First-principles data

* ZrRhNiGa (space group #216): DFT-PBEsol conventional cell volume (16 atoms) 234.5 Å³
* MnPdNi10 (space group #12): HSEsol cell volume V (24 atoms) 271.9 Å³
* CaYAgGa (space group #216): vdW-DF-C09 unit cell volume 367.0 Å³, number of atoms in the cell 16
* NaAgO2 (space group #63): DFT-r2SCAN cell volume V (Z = 4) 229.4 Å³, volume per atom 14.34 Å³